First-principles data

Compound  Symmetry  Functional  Result
Ba2Fe2GeO7  P21  r2SCAN+U  conventional cell volume (24 atoms) 392.9 Å³
Au2CuPbTe4  I-42m  r2SCAN+SOC  unit cell volume (Z = 2) 495.6 Å³
Ag2MgP2S6  C2/c  r2SCAN+rVV10  unit cell volume (Z = 4) 913.0 Å³; volume per atom 20.75 Å³
rock salt CaS  -  HSE06 hybrid DFT  cell volume (Z = 4) 184.8 Å³
Zr6PtPd  Pm-3  DFT-LDA  unit cell volume 153.6 Å³; number of formula units Z 1
AgAlSiTe4  I-4  r2SCAN meta-GGA  conventional cell volume (14 atoms) 436.0 Å³; volume per atom 31.14 Å³
HfSe2  P21/c  PET-OMAD-S (machine-learned potential)  unit cell volume 265.5 Å³; number of atoms in the cell 12; volume per atom 22.13 Å³
Mg4Au3In  R-3m  r2SCAN meta-GGA  unit cell volume (hexagonal axes, 24 atoms) 444.7 Å³; volume per atom 18.53 Å³
V2W2O11  R-3m  r2SCAN+U  conventional cell volume (hexagonal axes) 640.4 Å³; number of formula units Z 3; volume per atom 14.23 Å³
hexagonal diamond Si  P63/mmc  r2SCAN meta-GGA  volume of the conventional unit cell (4 atoms) 80.66 Å³; volume per atom 20.17 Å³
Ca2BiI  P63/mmc  r2SCAN+rVV10  unit cell volume (8 atoms) 282.0 Å³
MnRhAs  P63mc  DFT (PBEsol)  unit cell volume (Z = 2) 88.46 Å³
TiW2MoSi8  Cmmm  optB86b-vdW  volume of the unit cell (24 atoms) 328.6 Å³; volume per atom 13.69 Å³
Fe2Ir  I4/mmm  r2SCAN meta-GGA  unit-cell volume 77.82 Å³; number of formula units Z 2
V3N2  R-3c  r2SCAN meta-GGA  conventional cell volume (hexagonal axes, 30 atoms) 291.4 Å³; volume per atom 9.714 Å³
VGe2  I4/mmm  SCAN  unit cell volume 85.93 Å³; number of atoms in the cell 6
SrAuIn2Ge  I4mm  r2SCAN meta-GGA  unit cell volume (10 atoms) 246.2 Å³
CaZn2PBr3  Pm  WC  cell volume (Z = 1) 185.6 Å³; volume per atom 26.52 Å³
Ti4RuNiAl6  Imm2  DFT (PBEsol)  unit cell volume (24 atoms) 353.3 Å³
GaB5Sb5As  Cm  r2SCAN meta-GGA  volume of the conventional unit cell 452.0 Å³; number of formula units Z 2
AlF3  Pm-3m  DFT-LDA  unit cell volume 45.35 Å³; number of formula units Z 1
CaTm4Pd2Pb  I4/mcm  r2SCAN meta-GGA  cell volume (Z = 4) 801.0 Å³
tetragonal PtS  -  rev-vdW-DF2  volume of the conventional unit cell (4 atoms) 75.80 Å³
SbAs  R3m  RPBE  volume of the conventional unit cell (hexagonal axes, Z = 3) 170.5 Å³
NbPt  P2/m  HISS  volume of the unit cell 95.40 Å³; number of formula units Z 3
Co6Pd  P-3m1  MEAM (force field)  unit cell volume (14 atoms) 163.9 Å³; volume per atom 11.70 Å³
NaMg2Cd2P3  R-3m  DFT-LDA  cell volume (hexagonal axes) 501.4 Å³; number of formula units Z 3
FePS  P21/c  r2SCAN meta-GGA  unit cell volume 158.6 Å³; number of formula units Z 4; volume per atom 13.22 Å³
zinc-blende TiC  F-43m  GFN1-xTB (tight binding)  volume of the unit cell 95.74 Å³; number of formula units Z 4; volume per atom 11.97 Å³
hexagonal Ta2N  P-31m  r2SCAN meta-GGA  unit-cell volume 119.5 Å³; number of formula units Z 3
Ba2Ru2O7  Fd-3m  r2SCAN meta-GGA  cell volume 1217 Å³; number of atoms in the cell 88; volume per atom 13.83 Å³
SnBr2  P-3m1  r2SCAN+rVV10  unit cell volume (Z = 1) 101.4 Å³